First-principles data

With PBE, we obtain for NaCl-type LaN a total magnetic moment of 0.00 μB/formula unit.
Calculations on Be5Rh6Ni5 (P4/mmm, #123) with r2SCAN (remark: the magnetic order is undecided) yield a total magnetic moment of 0.00 μB/formula unit.
Calculations on NdK3Sb2O6 (P-3, #147) with r2SCAN (remark: 4f moments left out) yield a total magnetic moment of 0.00 μB/formula unit.
With r2SCAN, we obtain for NbMgB4 (P6/mmm, #191) a total magnetic moment of 0.00 μB/formula unit.
With r2SCAN, we obtain for Ta3Al5La2Sr6O24 (R-3m, #166) a total magnetic moment of 0.00 μB/formula unit.
With r2SCAN, we obtain for B20 MnSi (P2_13, #198) a total magnetic moment of 2.0 μB/formula unit.
With r2SCAN, we obtain for AlLiRb2F6 (Pmm2, #25) a total magnetic moment of 0.00 μB/formula unit.
Calculations on Al4Fe3Mn2 (P-3m1, #164) with r2SCAN yield a total magnetic moment of 13.45 μB/formula unit.